Calculated properties

DFT-r2SCAN predicts that TiNiIrZn (F-43m) has a states at the Fermi level of 0.66 per eV per atom. DFT-r2SCAN predicts that Y3Cu6Ga5 (Immm) has a states at the Fermi level of 0.47 per eV per atom. DFT-r2SCAN predicts that Sr2Ir3PdGe4 (P-4m2) has a states at the Fermi level of 0.62 per eV per atom. DFT-r2SCAN predicts that Hf2PtP (P21/m) has a states at the Fermi level of 0.33 per eV per atom. DFT-r2SCAN gives MgZrTi (Cmcm) a states at the Fermi level of 0.64 per eV per atom. DFT-r2SCAN predicts that SrGa2Al2 (P4/nmm) has a states at the Fermi level of 0.19 per eV per atom. DFT-r2SCAN gives LaPd6In6 (Immm) a states at the Fermi level of 0.59 per eV per atom. DFT-r2SCAN predicts that Zr2Ru5ZnB2 (P4/mbm) has a states at the Fermi level of 0.71 per eV per atom. DFT-r2SCAN gives Ba2Ir2Si2B (C2/m) a states at the Fermi level of 0.33 per eV per atom. DFT-r2SCAN gives Gd3Ru4Si12 (Cmce) a states at the Fermi level of 0.19 per eV per atom. DFT-r2SCAN gives MoMnNi6 (P4/mmm) a states at the Fermi level of 0.36 per eV per atom. DFT-r2SCAN predicts that TiFe6Sn6 (P6/mmm) has a states at the Fermi level of 0.20 per eV per atom. DFT-r2SCAN predicts that Au2Zn2Bi (I4/mmm) has a states at the Fermi level of 0.35 per eV per atom. DFT-r2SCAN predicts that Sc3RhPt2Ga3 (P-62m) has a states at the Fermi level of 0.68 per eV per atom. DFT-r2SCAN predicts that Nb4ZnGe (P4/mcc) has a states at the Fermi level of 0.58 per eV per atom. DFT-r2SCAN predicts that MgZrAg2 (Fm-3m) has a states at the Fermi level of 0.41 per eV per atom. DFT-r2SCAN predicts that MnPdAuZn (I-4m2) has a states at the Fermi level of 0.41 per eV per atom. DFT-r2SCAN gives BaPt3P3 (Pm-3n) a states at the Fermi level of 0.60 per eV per atom. r2SCAN+rVV10 gives SrPtSb (I41md) a states at the Fermi level of 0.35 per eV per atom. DFT-r2SCAN predicts that Sr3Pd4Ge4 (I-43m) has a states at the Fermi level of 0.57 per eV per atom. r2SCAN+rVV10 predicts that TlMnGeSe3 (P21/m) has a states at the Fermi level of 0.33 per eV per atom. r2SCAN+rVV10 gives Ag2AuSnSe4 (I-42m) a states at the Fermi level of 0.59 per eV per atom. DFT-r2SCAN predicts that Ag6InAl (P4/mmm) has a states at the Fermi level of 0.28 per eV per atom. DFT-r2SCAN predicts that Hf2ZrNb (P4/mmm) has a states at the Fermi level of 1.42 per eV per atom.